Calculated properties

Ba3Pd4Sn2 [C2/m] was studied in DFT-r2SCAN, where its absorption cross section per unit volume of a small sphere in water from 400 to 700 nm equals 26 μm²/μm³ and its absorption cross section per unit volume of a small sphere in water from 700 to 1350 nm equals 6.7 μm²/μm³.

Zr₄O [R3̄] was studied in DFT-r2SCAN, where its absorption cross section per unit volume of a small sphere in water from 400 to 700 nm equals 13 μm²/μm³ and its absorption cross section per unit volume of a small sphere in water from 700 to 1350 nm equals 4.1 μm²/μm³.

ordered Sr₀.₅Ca₀.₅Sn₃ [P4/mmm] was studied in DFT-r2SCAN, where its absorption cross section per unit volume of a small sphere in water from 400 to 700 nm equals 8.9 μm²/μm³ and its absorption cross section per unit volume of a small sphere in water from 700 to 1350 nm equals 1.8 μm²/μm³.

Within DFT-r2SCAN, AlNi₅Sc₆ [Cmmm] is found to have an absorption cross section per unit volume of a small sphere in water from 400 to 700 nm of 17 μm²/μm³ and an absorption cross section per unit volume of a small sphere in water from 700 to 1350 nm of 11 μm²/μm³.

Within DFT-r2SCAN, La2Pt6Ge [C2/m] is found to have an absorption cross section per unit volume of a small sphere in water from 400 to 700 nm of 15 μm²/μm³ and an absorption cross section per unit volume of a small sphere in water from 700 to 1350 nm of 4.1 μm²/μm³.

Ir₂NbHf [P4/mmm] was studied in DFT-r2SCAN, where its absorption cross section per unit volume of a small sphere in water from 400 to 700 nm equals 9.1 μm²/μm³ and its absorption cross section per unit volume of a small sphere in water from 700 to 1350 nm equals 6.6 μm²/μm³.

Within DFT-r2SCAN, Pd₆AcRbO₈ [Pm3̄] is found to have an absorption cross section per unit volume of a small sphere in water from 400 to 700 nm of 22 μm²/μm³ and an absorption cross section per unit volume of a small sphere in water from 700 to 1350 nm of 6.7 μm²/μm³.

SnNiY [P6̄2m] was studied in DFT-r2SCAN, where its absorption cross section per unit volume of a small sphere in water from 400 to 700 nm equals 13 μm²/μm³ and its absorption cross section per unit volume of a small sphere in water from 700 to 1350 nm equals 3.6 μm²/μm³.

ScMgCu4Zn2 [P4/mmm] was studied in DFT-r2SCAN, where its absorption cross section per unit volume of a small sphere in water from 400 to 700 nm equals 23 μm²/μm³ and its absorption cross section per unit volume of a small sphere in water from 700 to 1350 nm equals 3.7 μm²/μm³.

Mo₂Nb₂Ta₃ [R3̄m] was studied in DFT-r2SCAN, where its absorption cross section per unit volume of a small sphere in water from 400 to 700 nm equals 12 μm²/μm³ and its absorption cross section per unit volume of a small sphere in water from 700 to 1350 nm equals 4.5 μm²/μm³.

Ba3Ga2Sn4 [C2/m] was studied in DFT-r2SCAN, where its absorption cross section per unit volume of a small sphere in water from 400 to 700 nm equals 11 μm²/μm³ and its absorption cross section per unit volume of a small sphere in water from 700 to 1350 nm equals 3.8 μm²/μm³.

Within r²SCAN+U, MnLaSrO₄ [I4mm] is found to have an absorption cross section per unit volume of a small sphere in water from 400 to 700 nm of 7.1 μm²/μm³ and an absorption cross section per unit volume of a small sphere in water from 700 to 1350 nm of 7.1 μm²/μm³.

TiHf₃Sc₃N₈ [R3̄m] was studied in DFT-r2SCAN, where its absorption cross section per unit volume of a small sphere in water from 400 to 700 nm equals 5.6 μm²/μm³ and its absorption cross section per unit volume of a small sphere in water from 700 to 1350 nm equals 18 μm²/μm³.

Within DFT-r2SCAN, Zn₃Cu₄Ti₂ [P3̄m1] is found to have an absorption cross section per unit volume of a small sphere in water from 400 to 700 nm of 15 μm²/μm³ and an absorption cross section per unit volume of a small sphere in water from 700 to 1350 nm of 5.8 μm²/μm³.

La6C2NF3 [C2/m] was studied in DFT-r2SCAN, where its absorption cross section per unit volume of a small sphere in water from 400 to 700 nm equals 19 μm²/μm³ and its absorption cross section per unit volume of a small sphere in water from 700 to 1350 nm equals 21 μm²/μm³.

AgPt₈Ba₃ [R3m] was studied in DFT-r2SCAN, where its absorption cross section per unit volume of a small sphere in water from 400 to 700 nm equals 17 μm²/μm³ and its absorption cross section per unit volume of a small sphere in water from 700 to 1350 nm equals 5.8 μm²/μm³.